Ni2FePdO6 (R3), (0001) surface, ending in Ni over 3 O by r2SCAN => averaged surface energy E$_{surf}$ 1.04 J/m2, average isotropic surface stress (positive = tensile) -1.0 N/m
PdP$_{2}$ (palladium diphosphide) (C2/c), (110) slab, Pd-terminated, with P beneath and, on the other side, P-terminated, with P and Pd beneath by r2SCAN => averaged surface energy E$_{surf}$ 1.40 J/m2, empty surface state depth below E$_{C}$ 0.35 eV, average isotropic surface stress (positive = tensile) 2.1 N/m
GaCrSnO$_{6}$ (101) (P4$_{2}$nm), O-terminated, with Cr beneath and, on the other side, O-terminated, with GaO beneath by r2SCAN => averaged surface energy E$_{surf}$ 1.05 J/m2, average isotropic surface stress (positive = tensile) -1.7 N/m
vasilite (Pd$_{16}$S$_{7}$), (100) slab, terminated by 3 S, with 2 Pd beneath and, on the other side, terminated by 2 Pd, with 2 Pd and 2 S beneath by r2SCAN => averaged surface energy E$_{surf}$ 1.24 J/m2, average isotropic surface stress (positive = tensile) 1.5 N/m